{"compound": "TiFe₆Si₆", "space_group": "P6/mmm", "method": "GGA-PBEsol", "total magnetization per formula unit [μ_B]": 7.47}
{"compound": "Fe2BP3O12", "space_group": "P63/m", "method": "r2SCAN+D3", "remark": "D3 may have made this false; in its own antiferromagnetic order", "magnetic moment [μB/formula unit]": 0.00}
{"compound": "Ba3CdTiN4", "space_group": "P4/nmm", "method": "r²SCAN", "magnetic moment [μB per formula unit]": 0.00}
{"compound": "Sc₃Zr", "space_group": "P6₃/mmc", "method": "GGA-PBEsol", "total magnetic moment per formula unit [μB]": 0.00}
{"compound": "MgPtGe", "space_group": "Pnma", "method": "r²SCAN", "total magnetic moment [μB/formula unit]": 0.00}
{"compound": "rutile MoO₂", "space_group": "P4₂/mnm", "method": "DFT-LDA", "total magnetic moment [μB per formula unit]": 0.00}
{"compound": "MnPd₈", "space_group": "I4/mmm", "method": "r²SCAN", "remark": "doubtful: two programs disagree under PBEsol", "magnetic moment [μB per formula unit]": 6.93}
{"compound": "Rb₂PdCr₂Te₄", "space_group": "Fddd", "method": "r2SCAN+rVV10", "total magnetic moment [μB per formula unit]": 0.00}
{"compound": "tetragonal BiOBr", "space_group": "P4/nmm", "method": "HSE06+D3", "magnetic moment [μB per formula unit]": 0.00}
{"compound": "chalcopyrite CuGaS2", "space_group": "I-42d", "method": "r²SCAN", "net magnetic moment [μB per formula unit]": 0.00}
{"compound": "K3TaMn2As4", "space_group": "Cm", "method": "r2SCAN+rVV10", "magnetic moment [μB/formula unit]": 0.00}
{"compound": "Rb₃TiCl₄F₂", "space_group": "I4/mmm", "method": "r2SCAN+rVV10", "total magnetic moment [μB/formula unit]": 0.00}